Nd2GeB2O8 (Pbcn) / r²SCAN shifted to the HSE06 gap (remark: 4f levels left out) / E_onset (direct absorption, α = 1/μm): 6.86 eV / calculated onset–gap separation (E_onset − E_gap): 0.30 eV / E_onset (direct absorption, α = 10/μm): 7.37 eV / direct absorption coefficient at 589 nm: 0.00 per μm / ideal solar cell efficiency for a 0.5 μm thick absorber with direct absorption only: 0.0 %
Mg2CdO2(SO4) (P-1, #2) / r²SCAN shifted to the HSE06 gap / E_onset (direct absorption, α = 1/μm): 4.80 eV / calculated onset–gap separation (E_onset − E_gap): 0.10 eV / E_onset (direct absorption, α = 10/μm): 5.92 eV / direct absorption coefficient at 589 nm: 0.00 per μm / ideal solar cell efficiency for a 0.5 μm thick absorber with direct absorption only: 0.0 %
thallium tin fluoride (Tl2SnF4) (P21/m, #11) / r²SCAN shifted to the HSE06 gap / E_onset (direct absorption, α = 1/μm): 3.38 eV / calculated onset–gap separation (E_onset − E_gap): 0.21 eV / E_onset (direct absorption, α = 10/μm): 3.41 eV / direct absorption coefficient at 589 nm: 0.00 per μm / ideal solar cell efficiency for a 0.5 μm thick absorber with direct absorption only: 1.7 %
RbBi(SO4)2 (R-3) / r²SCAN shifted to the HSE06 gap / E_onset (direct absorption, α = 1/μm): 6.08 eV / calculated onset–gap separation (E_onset − E_gap): 0.07 eV / E_onset (direct absorption, α = 10/μm): 6.08 eV / direct absorption coefficient at 589 nm: 0.00 per μm / ideal solar cell efficiency for a 0.5 μm thick absorber with direct absorption only: 0.0 %
strontium cadmium bromide (Sr3CdBr8) (C222, #21) / r²SCAN+rVV10 shifted to the HSE06 gap / E_onset (direct absorption, α = 1/μm): 5.00 eV / calculated onset–gap separation (E_onset − E_gap): 0.21 eV / E_onset (direct absorption, α = 10/μm): 5.32 eV / direct absorption coefficient at 589 nm: 0.00 per μm / ideal solar cell efficiency for a 0.5 μm thick absorber with direct absorption only: 0.0 %
cesium zinc selenide (Cs2Zn3Se4) (Ibam, #72) / r²SCAN+rVV10 shifted to the HSE06 gap / E_onset (direct absorption, α = 1/μm): 3.41 eV / calculated onset–gap separation (E_onset − E_gap): 0.03 eV / E_onset (direct absorption, α = 10/μm): 4.26 eV / direct absorption coefficient at 589 nm: 0.00 per μm / ideal solar cell efficiency for a 0.5 μm thick absorber with direct absorption only: 1.6 %
C14H14Sn (P-1) / r²SCAN+rVV10 shifted to the HSE06 gap / E_onset (direct absorption, α = 1/μm): 3.60 eV / calculated onset–gap separation (E_onset − E_gap): 0.13 eV / E_onset (direct absorption, α = 10/μm): 3.65 eV / direct absorption coefficient at 589 nm: 0.00 per μm / ideal solar cell efficiency for a 0.5 μm thick absorber with direct absorption only: 0.9 %
SrGeN2 (P21/c) / r²SCAN shifted to the HSE06 gap / E_onset (direct absorption, α = 1/μm): 4.12 eV / calculated onset–gap separation (E_onset − E_gap): 0.19 eV / E_onset (direct absorption, α = 10/μm): 4.86 eV / direct absorption coefficient at 589 nm: 0.00 per μm / ideal solar cell efficiency for a 0.5 μm thick absorber with direct absorption only: 0.0 %